Computed values

Formula, Space group, Theory, Result
Ca2BiPO6, No. 36, DFT (PBEsol), unit cell volume (40 atoms) 557.6 Å³; volume per atom 13.94 Å³
magnesium gold fluoride MgAu2F12, No. 115, DFT (LDA), cell volume V 208.9 Å³; number of atoms in the cell 15; volume per atom 13.92 Å³
hafnium nickel germanide HfNi6Ge6, No. 191, hybrid DFT (HSE06), unit-cell volume (Z = 1) 171.6 Å³
InTaS2Se2, No. 6, r2SCAN+D3(BJ), cell volume V 145.2 Å³; number of atoms in the cell 6; volume per atom 24.20 Å³
intermetallic Ni4AgBi5, No. 63, r2SCAN+rVV10, unit cell volume 808.8 Å³; number of formula units Z 4
ordered Sn0.5Ge0.5S, No. 26, rVV10, unit-cell volume 192.2 Å³; number of atoms in the cell 8
strontium cadmium titanium oxide Sr7CdTi12O32, No. 8, hybrid DFT (HSE06), unit cell volume 1360 Å³; number of formula units Z 2
K2TeBrF6, No. 225, SevenNet-0 (machine-learned potential), cell volume (Z = 4) 948.2 Å³; volume per atom 23.70 Å³
intermetallic NiAu3, No. 194, WC, unit cell volume (8 atoms) 126.2 Å³; volume per atom 15.77 Å³
intermetallic W4Ta, No. 166, PET-OMat-S (machine-learned potential), conventional cell volume (hexagonal axes) 247.6 Å³; number of atoms in the cell 15
NaBaTiBiO6, No. 216, DFT (PBEsol), unit cell volume 529.4 Å³; number of formula units Z 4
intermetallic Pd6AgAu3In2, No. 8, DFT (PBEsol), cell volume V 385.0 Å³; number of atoms in the cell 24
intermetallic AuPd3, No. 65, hybrid DFT (HSE06), volume of the unit cell 124.9 Å³; number of formula units Z 2
strontium titanium telluride SrTiTe3, No. 194, DFT (PBE), unit cell volume 310.4 Å³; number of formula units Z 2
PbTe2, Pnnm, r2SCAN+rVV10, cell volume 229.9 Å³; number of formula units Z 2
Ba3SrSi2S8, C2, DFT (PBEsol), cell volume V 746.3 Å³; number of formula units Z 2
mercury lead selenide Hg16Pb7Se5, No. 123, DFT (r2SCAN), cell volume (Z = 1) 773.1 Å³; volume per atom 27.61 Å³
Ti3VC2Ga2, No. 156, MACE-MPA-0 (machine-learned potential), unit cell volume (8 atoms) 105.9 Å³
lanthanum rhodium iron arsenide La2Rh4FeAs3, No. 115, DFT (PBEsol), cell volume 177.3 Å³; number of atoms in the cell 10
intermetallic Y3Au2Cd3, No. 189, DFT (r2SCAN), unit-cell volume (8 atoms) 192.1 Å³
Fe3Rh4Ge, Im-3m, DFT (r2SCAN), conventional cell volume 213.3 Å³; number of formula units Z 2
Zr3NiAgCuAl3, No. 174, DFT (PBEsol), unit cell volume 150.1 Å³; number of atoms in the cell 9
ordered Sr0.25Ca0.75O, No. 221, DFT (r2SCAN), cell volume (8 atoms) 117.7 Å³; volume per atom 14.71 Å³
intermetallic MgNi3Ag2, No. 164, EAM (force field), cell volume 92.07 Å³; number of formula units Z 1
TiTaF7, Imma, r2SCAN+U+rVV10, conventional cell volume 576.7 Å³; number of formula units Z 4
Na2SrSe2, P-3m1, DFT (PBEsol), volume of the conventional unit cell (Z = 1) 136.0 Å³; volume per atom 27.19 Å³
intermetallic BaNiZn, No. 187, r2SCAN+rVV10, unit cell volume (Z = 1) 72.48 Å³
intermetallic Y2Ag2Al3, No. 12, r2SCAN+rVV10, volume of the unit cell (Z = 2) 284.2 Å³; volume per atom 20.30 Å³
FeVMoO7, P63, r2SCAN+U, cell volume V 348.6 Å³; number of atoms in the cell 20
intermetallic Sc2Pd6Al, No. 166, DFT (r2SCAN), unit cell volume (hexagonal axes) 450.9 Å³; number of atoms in the cell 27
L12 UAl3, -, optB86b-vdW, volume of the unit cell (Z = 1) 77.32 Å³
tungsten antimonide WSb2, No. 43, DFT (PBE), unit-cell volume (Z = 16) 1133 Å³; volume per atom 23.61 Å³